We ran HSE06 on a scandium–fluorine defect pair (Sc_{Mg}–F_{O}) in periclase (magnesia) (remark: at or just beyond a band edge in HSE06) and found that its (0/-) CTL above the VBM is 6.75 eV and its (0/-) CTL below the CBM is -0.21 eV.
When interstitial hydrogen in scheelite-type dysprosium niobate is calculated with r2SCAN with HSE06 band edges (remark: 4f levels left out), the (+/-) CTL above the VBM is 4.04 eV and the (+/-) CTL below the CBM is 1.42 eV.
When interstitial Cu in Li2O [Fm-3m] is calculated with DD-RSH-CAM, the (3+/2+) CTL above the VBM is 0.09 eV, the (3+/2+) CTL below the CBM is 9.02 eV, the (2+/+) CTL above the VBM is 3.64 eV and the (2+/+) CTL below the CBM is 5.48 eV.
When a germanium-on-phosphorus substitution in α-iron tetraphosphide (Wyck. 4e, frac. coords [0.07, 0.72, 0.86]) is calculated with r2SCAN with HSE06 band edges, the (0/-) CTL above the VBM is 0.81 eV and the (0/-) CTL below the CBM is 1.23 eV.